r2SCAN meta-GGA predicts that GaHf4AsN2 [#187] has a DOS at the Fermi level (SOC included) of 0.33 per eV per atom.
r2SCAN meta-GGA gives Ni9Ta2La [#166] a DOS at the Fermi level (SOC included) of 0.67 per eV per atom and a spin-orbit-corrected cohesive energy E_coh of 5.21 eV/atom.
r²SCAN+rVV10 predicts that TbTe3 [Cmcm] has a DOS at the Fermi level (SOC included) of 0.25 per eV per atom.
r2SCAN meta-GGA gives GaCu2TeS2 [#9] a DOS at the Fermi level (SOC included) of 0.52 per eV per atom.
r2SCAN meta-GGA gives AuPd4Mg5 [#123] a DOS at the Fermi level (SOC included) of 0.36 per eV per atom.
r2SCAN meta-GGA gives RhNbTiHf [#99] a DOS at the Fermi level (SOC included) of 1.06 per eV per atom and a spin-orbit-corrected cohesive energy E_coh of 6.01 eV/atom.
r2SCAN meta-GGA gives La8Ge5Bi [#82] a DOS at the Fermi level (SOC included) of 0.62 per eV per atom.
r2SCAN meta-GGA gives Sn2Al2Y3 [#71] a DOS at the Fermi level (SOC included) of 0.59 per eV per atom.
r2SCAN meta-GGA gives TiTa5Ir2 [P-4m2] a DOS at the Fermi level (SOC included) of 0.50 per eV per atom and a spin-orbit-corrected cohesive energy E_coh of 7.46 eV/atom.
r²SCAN+rVV10 predicts that Na3Pu3SnSe8 [R-3m] has a DOS at the Fermi level (SOC included) of 0.54 per eV per atom.
r2SCAN meta-GGA gives GaIr2Mg2 [#127] a DOS at the Fermi level (SOC included) of 0.17 per eV per atom.
r2SCAN meta-GGA predicts that SnRh2Hf2 [#127] has a DOS at the Fermi level (SOC included) of 0.27 per eV per atom.
r2SCAN meta-GGA predicts that Ru6Pa2P [#225] has a DOS at the Fermi level (SOC included) of 0.48 per eV per atom.
r2SCAN meta-GGA predicts that HfZr4C5 [I4/mmm] has a DOS at the Fermi level (SOC included) of 0.13 per eV per atom and a spin-orbit-corrected cohesive energy E_coh of 7.66 eV/atom.
r²SCAN+rVV10 gives Pu2Tl3Br8 [#12] a DOS at the Fermi level (SOC included) of 0.40 per eV per atom.
r2SCAN meta-GGA gives PtBa2Si3 [#25] a DOS at the Fermi level (SOC included) of 0.51 per eV per atom.
r2SCAN meta-GGA gives Au9AgCr2 [#123] a DOS at the Fermi level (SOC included) of 0.31 per eV per atom.
r2SCAN meta-GGA predicts that PaCrNaS4 [#74] has a DOS at the Fermi level (SOC included) of 0.42 per eV per atom.
r2SCAN meta-GGA gives PtPdCa2 [#123] a DOS at the Fermi level (SOC included) of 0.25 per eV per atom.
r2SCAN meta-GGA predicts that Zn3Cr4Hf2C3 [#15] has a DOS at the Fermi level (SOC included) of 0.40 per eV per atom and a spin-orbit-corrected cohesive energy E_coh of 4.77 eV/atom.
r2SCAN meta-GGA predicts that Ga2AuPd8 [#12] has a DOS at the Fermi level (SOC included) of 0.46 per eV per atom.
r2SCAN meta-GGA gives AlPt6Nb [#123] a DOS at the Fermi level (SOC included) of 0.19 per eV per atom and a spin-orbit-corrected cohesive energy E_coh of 5.81 eV/atom.
r2SCAN meta-GGA predicts that BaAu2Al3 [C2/m] has a DOS at the Fermi level (SOC included) of 0.39 per eV per atom.
r2SCAN meta-GGA gives Sr2Pt3GaSi4 [P-4m2] a DOS at the Fermi level (SOC included) of 0.35 per eV per atom.
r²SCAN+rVV10 predicts that CH3NH3InI3 [#6] has a DOS at the Fermi level (SOC included) of 0.09 per eV per atom.
r2SCAN meta-GGA predicts that Ir6MnCr [#123] has a DOS at the Fermi level (SOC included) of 0.76 per eV per atom and a spin-orbit-corrected cohesive energy E_coh of 5.88 eV/atom.
r2SCAN meta-GGA predicts that SnGa5Mg6 [#65] has a DOS at the Fermi level (SOC included) of 0.33 per eV per atom.
r2SCAN meta-GGA gives InHf4N [#10] a DOS at the Fermi level (SOC included) of 0.42 per eV per atom.
r²SCAN+U gives CoPtO2 [R-3m] a DOS at the Fermi level (SOC included) of 0.10 per eV per atom.
r2SCAN meta-GGA gives Ru5WY2B2 [#127] a DOS at the Fermi level (SOC included) of 0.52 per eV per atom and a spin-orbit-corrected cohesive energy E_coh of 6.32 eV/atom.
r2SCAN meta-GGA predicts that ScYCTe [#187] has a DOS at the Fermi level (SOC included) of 0.14 per eV per atom.
r²SCAN+U predicts that Al2NiAc3O9 [#164] has a DOS at the Fermi level (SOC included) of 0.12 per eV per atom.